Simulation summary

- Sc3AgGa (space group Cmcm): DFT-r2SCAN D(EF) 0.64 per eV per atom
- PdAsSe (space group P2_13): DFT-r2SCAN D(EF) 0.52 per eV per atom
- Ru2GeP (space group P2_1/c): DFT-r2SCAN D(EF) 0.28 per eV per atom
- TiIn2 (space group P4/mmm): DFT-r2SCAN D(EF) 0.47 per eV per atom
- NbRh5 (space group Cmmm): DFT-r2SCAN D(EF) 0.73 per eV per atom
- Mg(BF4)3 (space group P6_3/m): r2SCAN+rVV10 D(EF) 0.30 per eV per atom
- Sr2Ni6B (space group Fm-3m): DFT-r2SCAN D(EF) 0.37 per eV per atom
- RbPbBi (space group Imm2): r2SCAN+rVV10 D(EF) 0.19 per eV per atom
- Zr2Cu2In (space group P42/mnm): DFT-r2SCAN D(EF) 0.41 per eV per atom
- Sc2Pd4In3 (space group P-3m1): DFT-r2SCAN D(EF) 0.42 per eV per atom
- Mg6In12Ga (space group R-3): DFT-r2SCAN D(EF) 0.42 per eV per atom
- YNi3Sn2 (space group P-62m): DFT-r2SCAN D(EF) 0.61 per eV per atom
- RuSn (space group Pm-3m): DFT-r2SCAN D(EF) 0.17 per eV per atom
- Ca2Al5 (space group C2/m): DFT-r2SCAN D(EF) 0.30 per eV per atom
- LaPt6Ga4 (space group P-6m2): DFT-r2SCAN D(EF) 0.46 per eV per atom
- Hf2Ru3Ga2 (space group C2/m): DFT-r2SCAN D(EF) 0.53 per eV per atom
- YMg4Ir (space group Pmma): DFT-r2SCAN D(EF) 0.53 per eV per atom
- Ca2LaInTe4 (space group P2/m): r2SCAN+rVV10 D(EF) 0.035 per eV per atom
- YScPdAg (space group P4mm): DFT-r2SCAN D(EF) 0.77 per eV per atom
- YRu2IrC (space group P4/mmm): DFT-r2SCAN D(EF) 0.33 per eV per atom
- Yb2In (space group Pnma): DFT-r2SCAN D(EF) 1.49 per eV per atom
- Zn8Al (space group I4/mmm): DFT-r2SCAN D(EF) 0.24 per eV per atom
- MoMnIr2 (space group P4/mmm): DFT-r2SCAN D(EF) 0.61 per eV per atom
- ZrCoCuAl (space group F-43m): DFT-r2SCAN D(EF) 0.31 per eV per atom
- ScZr4N4 (space group I4/m): DFT-r2SCAN D(EF) 0.37 per eV per atom
- Y3Mg3ZnGa2 (space group P-62m): DFT-r2SCAN D(EF) 0.39 per eV per atom
- full-Heusler LiPd2Ge: DFT-r2SCAN D(EF) 0.41 per eV per atom
- Fe6BP (space group C2): DFT-r2SCAN D(EF) 0.53 per eV per atom
- CaHfTiPt2 (space group I-4m2): DFT-r2SCAN D(EF) 0.46 per eV per atom
- LaNiBN (space group P4/nmm): DFT-r2SCAN D(EF) 0.44 per eV per atom
- Ti5TaFe6 (space group Cmmm): DFT-r2SCAN D(EF) 0.50 per eV per atom
- La2PdZn (space group P2_1/m): DFT-r2SCAN D(EF) 0.81 per eV per atom